Task: estimate the DFT-PBEsol result for K2Pd2PtTe4 in C2/m.
Answer: cell volume 529.1 Å³ and number of formula units Z 2